First-principles data

With r²SCAN+SOC, we obtain for p-type conduction in Sc3TlC (Pm-3m) (remark: The undoped crystal's own electrons and holes change the coefficient by 10 μV/K or more up to 10²⁰ per cm³ at 300 K, up to 10²⁰ at 600 K and up to 10²¹ at 900 K, and the second set's often at heavier doping and lower temperature too. Those values, of which some even have their sign reversed, hang on the overlap, and on giving electrons and holes the same relaxation time. r2SCAN can close a real gap. HSE06 gives these bands no gap) a Seebeck coefficient at 300 K and a carrier concentration of 1e+18 cm⁻³ of -32 uV/K, a Seebeck coefficient at 300 K and a carrier concentration of 1e+19 cm⁻³ of -24 uV/K, a Seebeck coefficient at 300 K and a carrier concentration of 1e+20 cm⁻³ of 59 uV/K and a Seebeck coefficient at 300 K and a carrier concentration of 1e+21 cm⁻³ of 61 uV/K. With r²SCAN, we obtain for BiCu7O12 (Im-3) a Néel transition temperature of 495 K, a mean-field ordering temperature of 678 K, a Weiss temperature θ_W of -682 K, a bandwidth of the spin-wave dispersion of 347 meV and a highest magnon speed of 110 km/s. With r²SCAN, we obtain for Ni8Pt6Al (P-1) a saturation magnetization of 0.47 T and a Fermi-level spin polarization of -61 %. Calculations on CsTlRuBr6 (P312) with r²SCAN+rVV10 yield an effective hole mass parallel to the ab plane of 5.9 m₀ and a c-axis hole mass m_h,c of 24 m₀. With PET-OMat-S (machine-learned potential), we obtain for CrAg2 (I4/mmm) a formation energy per atom of 0.38 eV per atom. With r²SCAN, we obtain for Sc5Rh2Ga5 (Immm) a formation energy per atom of -0.80 eV per atom. With r²SCAN with HSE06 band edges, we obtain for Y vacancy in Y3ONS2 (C2/m) (site 4i at 0.2 0 0.67) a number of unpaired spins in charge state +3 of 0.00, a number of unpaired spins in charge state +2 of 1, a number of unpaired spins in charge state +1 of 0.00, a number of unpaired spins in charge state 0 of 1, a number of unpaired spins in charge state -1 of 0.00 and a number of unpaired spins in charge state -2 of 1. Calculations on an oxygen vacancy defect in ordered Ga0.5Al1.5O3 (R-3) (at (0.0, 0.31, 0.13), Wyckoff 18f) with HSE06 (remark: further charges may be stable) yield a (2+/+) charge transition level above the VBM of 3.61 eV, a (2+/+) charge transition level below the CBM of 3.27 eV, a (+/0) charge transition level above the VBM of 3.96 eV and a (+/0) charge transition level below the CBM of 2.92 eV. With diffusion Monte Carlo on cohesion (with LDA's fixed nodes, against r²SCAN+rVV10), we obtain for B6Sb (R-3m) a DMC correction to E_coh of -0.25 eV per atom. Calculations on Mg2Cd2HgSeTe4 (Cm) (-1% biaxial strain parallel to (010)) with HSE06 yield a lowest Γ-point phonon frequency excluding acoustic modes (imaginary reported as negative) of 22.95 1/cm. With r²SCAN+rVV10, we obtain for SrLa2Te4 (I-42d) (at a temperature of 600 K) a cubic anharmonicity of the forces at classical thermal amplitudes as a percentage of the harmonic term of 25, a percent 4-phonon contribution to τ⁻¹ of heat-carrying phonons of 14 and a percentage of κ_lat carried by phonon coherences of 29. Calculations on a-B2O3 on 4H-SiC with r²SCAN with hybrid band edges (remark: a learned potential made the glass; this method failed a lab check: barrier for electrons) yield a conduction band lineup (insulator measured from the semiconductor) of 3.64 eV. With r²SCAN, we obtain for Zr3IrGa5 (P-62m) a lattice parameter along the a axis of 6.671 Å, a c of 4.045 Å, a density of 8.675 g/cm³, an average nearest-neighbor distance ⟨d_NN⟩ of 2.626 Å and a shortest interatomic distance d_min of 2.563 Å. Calculations on Ca3Co2Te2O12 (P1) with r²SCAN+U yield an absolute local spin moment on Co including SOC of 2.95 μB. With r²SCAN, we obtain for Li2Nd2Si3 (Cmcm) (remark: metallic, and in good metals electrons carry most of the heat) an electronic thermal conductivity from the Wiedemann–Franz law at 300 K of 13 W/mK, a Pugh ratio (K/G) of 1.29, a speed of longitudinal sound waves of 5.58 km/s, a shear-wave speed c_s of 3.44 km/s, a v_m of 3.80 km/s, a Debye temperature of 417 K and a theoretical minimum κ_L of 0.94 W/mK. With r²SCAN+rVV10 with HSE06 band edges, we obtain for nitrogen at the selenium position in Ag2In2SeS3 (C2) (optimal growth conditions for forming the defect) an E_f(q = +1, E_F = E_VBM) of 4.43 eV, an E_f(q = 0, E_F = E_VBM) of 3.63 eV and an E_f(q = -1, E_F = E_VBM) of 4.25 eV.